Simulation summary

Crystal & Functional & Remark & Work of separation [J/m²] \\
\hline
Pm-3n Nb3Sn(111) on R-3m Bi2Te2S(0001) & r2SCAN+rVV10 & this method failed a lab check: work of separation & 2.25 \\